Compound  Space group  Theory  Volume of the conventional unit cell [Å³]  Number of formula units Z  Volume per atom [Å³]
Ba₃YPd₂O₉  P6₃/mmc, No. 194  DFT-r2SCAN  440.7  2  14.69